First-principles data

formula & space group & functional & result \\
\hline
CO2 & R-3m & r2SCAN+rVV10 & unit cell volume (hexagonal axes) 118.6 Å³; number of formula units Z 3 \\
Rb2PtC2 & P-3m1 & MACE-MPA-0 (machine-learned potential) & unit cell volume 129.7 Å³; number of atoms in the cell 5 \\
CuPt-ordered In₀.₅Ga₀.₅Sb & - & DFT-LDA & unit cell volume (hexagonal axes, 12 atoms) 371.5 Å³; volume per atom 30.96 Å³ \\
Se1 Te1 Zr1 & #24 & PET-OMat-S (machine-learned potential) & unit cell volume (12 atoms) 458.4 Å³ \\
wurtzite InSb & P63mc & GGA-PBE & unit cell volume (Z = 2) 144.8 Å³ \\
Co6 Nb7 & #166 & GGA-PBEsol & unit cell volume (hexagonal axes, Z = 3) 538.0 Å³; volume per atom 13.79 Å³ \\
Br2 Fr2 O1 Rb2 & #139 & r2SCAN meta-GGA & unit cell volume 563.4 Å³; number of formula units Z 2; volume per atom 40.24 Å³ \\
Co2 Mn1 Ni9 & #123 & PET-OMat-S (machine-learned potential) & unit cell volume 131.7 Å³; number of atoms in the cell 12 \\